Computed values

[HSE06 + spin-orbit coupling] CaP2 [P2_1/c], electron transport: maximum S²σ/τ at room temperature for abs(S) ≥ 100 μV/K = 10 ×10¹⁰ W/(m K² s)
[HSE06 + spin-orbit coupling] YSc(AsO4)2 [I-4m2], electron transport: maximum S²σ/τ at room temperature for abs(S) ≥ 100 μV/K = 3.0 ×10¹⁰ W/(m K² s), maximum S²σ/τ at 600 K for abs(S) ≥ 100 μV/K = 20 ×10¹⁰ W/(m K² s)
[r²SCAN + spin-orbit coupling] Sr3MgSb2O9 [P-3m1], hole carriers: max. power factor/τ (T = 300 K) = 30 ×10¹⁰ W/(m K² s), max. power factor/τ (T = 600 K) = 54 ×10¹⁰ W/(m K² s), max. power factor/τ (T = 900 K) = 67 ×10¹⁰ W/(m K² s)
[HSE06 + spin-orbit coupling] As2Se3 [C2/m], electrons: max. power factor/τ (T = 300 K) = 9.1 ×10¹⁰ W/(m K² s), max. power factor/τ (T = 600 K) = 22 ×10¹⁰ W/(m K² s), max. power factor/τ (T = 900 K) = 44 ×10¹⁰ W/(m K² s)